Simulation summary

| compound | symmetry | functional | conduction-band density-of-states effective mass [m_0] | effective density of states in the conduction band at 300 K [per cm³] | energy of the next same-spin conduction band above the lowest conduction band [eV] | energy of the opposite-spin conduction band minimum above the CBM [eV] | effective mass (holes) [m_0] | m$_{h}$* (DOS) [m_0] |
|---|---|---|---|---|---|---|---|---|
| RbNa$_{2}$Np$_{3}$S$_{8}$ | Cm, no. 8 | r²SCAN+rVV10 | 5.0 | 2.8e+20 | 0.08 | 1.06 | 6.1 | 5.5 |